Computed values

We ran PBEsol on Ag5HCl4 (space group I4/mmm) and found that its unit-cell volume is 372.2 Å³ and its number of atoms in the cell is 20.
When MgO (space group Fm-3m) is calculated with r²SCAN+D3(BJ), the unit-cell volume (8 atoms) is 73.24 Å³ and the volume per atom is 9.155 Å³.
We ran LDA on VCuBe4 (space group P-3m1) and found that its unit-cell volume (12 atoms) is 106.1 Å³ and its volume per atom is 8.840 Å³.
When quaternary Heusler VFeCoAl (space group F-43m) is calculated with SevenNet-0 (machine-learned potential), the unit-cell volume (Z = 4) is 188.3 Å³.